Heusler Co2TiSn (Fm-3m) by r2SCAN -> volume of the unit cell (16 atoms) 223.0 Å³, volume per atom 13.94 Å³
triclinic La$_{3}$Ru$_{7}$ (P$\bar{1}$) by r2SCAN -> volume of the unit cell (40 atoms) 788.4 Å³, volume per atom 19.71 Å³
Fr5PaSe5 (C2/m) by r2SCAN+rVV10 -> volume of the unit cell 917.0 Å³, number of atoms in the cell 22, volume per atom 41.68 Å³
trigonal Zn$_{2}$SSe (P3m1) by Stillinger-Weber (force field) -> volume of the unit cell (4 atoms) 85.65 Å³, volume per atom 21.41 Å³
PdSb2 (Pa-3) by PBE -> volume of the unit cell (12 atoms) 282.6 Å³
rhombohedral Hf$_{5}$Al$_{2}$N$_{3}$ (R$\bar{3}$m) by HSE06 -> volume of the unit cell (hexagonal axes, Z = 3) 444.4 Å³
orthorhombic Zr$_{4}$CoC$_{2}$ (Cmcm) by r2SCAN -> volume of the unit cell 440.2 Å³, number of atoms in the cell 28, volume per atom 15.72 Å³
L12 scandium trialuminide (Pm$\bar{3}$m) by PBEsol -> volume of the unit cell (Z = 1) 67.60 Å³, volume per atom 16.90 Å³